Calculated properties

compound	space group	system	functional	defect formation energy [eV]
Zn₃PdY₃Si₂	P31m	neutral Pdᵢ center, 27-atom cell, chemical potentials of the pure elements	DFT-r2SCAN	1.24